With DFT-r2SCAN, we obtain for Pr2Zn3Ge6 (Cmcm) an energy above the convex hull of 4 meV atom⁻¹, a total DOS at the Fermi energy of 0.20 per eV per atom, an unrenormalised electronic heat capacity coefficient of 5.3 mJ/(mol K²) and a density of 6.92 g cm⁻³.
Calculations on Ag₄GaAl₈ (Pm, #6) with DFT-r2SCAN yield an energy above the convex hull of 97 meV atom⁻¹, an atomisation energy per atom of 3.24 eV/atom, a total DOS at the Fermi energy of 0.29 per eV per atom, an unrenormalised electronic heat capacity coefficient of 8.8 mJ/(mol K²) and a density of 5.40 g cm⁻³.
Calculations on NiPt₃Cu₄ (Immm, #71) with DFT-r2SCAN yield an energy above the convex hull of 31 meV atom⁻¹, an atomisation energy per atom of 4.79 eV/atom, a total DOS at the Fermi energy of 0.57 per eV per atom, an unrenormalised electronic heat capacity coefficient of 10.72 mJ/(mol K²), a density of 14.4 g cm⁻³ and a spin-orbit-corrected formation energy per atom of -0.118 eV/atom.
Calculations on NbVWMo3 (P21/m) with DFT-r2SCAN yield an energy above the convex hull of 49 meV atom⁻¹, an atomisation energy per atom of 6.06 eV/atom, a total DOS at the Fermi energy of 0.50 per eV per atom, an unrenormalised electronic heat capacity coefficient of 7.08 mJ/(mol K²), a density of 10.9 g cm⁻³ and a spin-orbit-corrected formation energy per atom of -0.066 eV/atom.
Calculations on TaPtZn (P-62m) with DFT-r2SCAN yield an energy above the convex hull of 14 meV atom⁻¹, an atomisation energy per atom of 5.55 eV/atom, a total DOS at the Fermi energy of 0.45 per eV per atom, an unrenormalised electronic heat capacity coefficient of 3.15 mJ/(mol K²), a density of 15.86 g cm⁻³ and a spin-orbit-corrected formation energy per atom of -0.516 eV/atom.
With DFT-r2SCAN, we obtain for Ni₂PtSn₄ (R3̄m, #166) an energy above the convex hull of 2 meV atom⁻¹, an atomisation energy per atom of 4.31 eV/atom, a total DOS at the Fermi energy of 0.31 per eV per atom, an unrenormalised electronic heat capacity coefficient of 5.11 mJ/(mol K²), a density of 9.77 g cm⁻³ and a spin-orbit-corrected formation energy per atom of -0.294 eV/atom.
With DFT-r2SCAN, we obtain for MoNiP₂ (P6₃/mmc, #194) an energy above the convex hull of 0.0 meV atom⁻¹, an atomisation energy per atom of 4.89 eV/atom, a total DOS at the Fermi energy of 0.26 per eV per atom, an unrenormalised electronic heat capacity coefficient of 2.40 mJ/(mol K²) and a density of 6.72 g cm⁻³.
Calculations on SrCuN (P4₂/mmc, #131) with DFT-r2SCAN yield an energy above the convex hull of 28 meV atom⁻¹, an atomisation energy per atom of 4.01 eV/atom, a total DOS at the Fermi energy of 0.02 per eV per atom, an unrenormalised electronic heat capacity coefficient of 0.15 mJ/(mol K²) and a density of 5.28 g cm⁻³.